Computed values

Mg₂Pd₃Au₄ (space group C2/m) / r2SCAN meta-GGA / mean Bader charge on magnesium atoms: 1.64 e / mean Bader charge on palladium atoms: -0.35 e / mean Bader charge on gold atoms: -0.56 e
A7 antimony, sheared by +1.12% between the [11̄00] and [0001] axes / DFT (PBEsol) / N(E) within ~0.2 eV of E_F: 0.070 states/eV per atom / strain energy per atom: 0.456 meV/atom / tangential stress: 0.436 GPa
K₄Ba₁₀CuNb₁₅O₅₀(001) slab (space group P2/m) / r2SCAN meta-GGA / ΔE_ads(H₂O) at a metal/metalloid cation site: -0.86 eV / ΔE_ads(NH₃) at a metal/metalloid cation site: -0.75 eV / adsorption energy difference (H₂O minus NH₃) at a metal or metalloid cation site: -0.11 eV
OsSbSe (space group P2₁/c), P_Se / r2SCAN with HSE06 band edges (remark: further charges may be stable) / number of unpaired electrons in the 0 charge state: 1 / number of unpaired electrons in the -1 charge state: 0.00
TiNb₆Ga (space group Amm2) / PET-OMat-S (machine-learned potential) / atomic volume: 17.8 A^3/atom
Ba₂Ir₃ (space group Cmce) / r2SCAN meta-GGA / average Bader volume of Ba: 25.4 Å3 / average Bader volume of Ir: 24.5 Å3
C₈H₁₀O₄ (space group P1̄) / HSE06 hybrid DFT / calculated bandgap energy: 5.37 eV
V₇Cr (space group I4/mmm) / DFT (PBEsol) / lowest Γ-point phonon frequency excluding acoustic modes (imaginary reported as negative): 152.8 cm^-1
YHfIr₂ (space group P4/mmm) / MS1 / atomic volume: 18.4 A^3/atom
VAlO₂ (space group R3̄m) / HSE06 hybrid DFT (remark: doubtful: the cells may be in different spin or electronic states, so their differences needn't come from the stated change; without LO-TO splitting) / highest Γ-point phonon frequency: 656 cm^-1
Ag₂Au₈In (space group C2/m) / r2SCAN meta-GGA / volume-specific absorption cross-section σ_abs/V of a small sphere in H₂O (400–700 nm): 30 μm²/μm³ / volume-specific absorption cross-section σ_abs/V of a small sphere in H₂O (700–1350 nm): 1.8 μm²/μm³
La₃Rh₂ (space group P3̄m1) / r2SCAN meta-GGA / ΔH_f: -0.66 eV/atom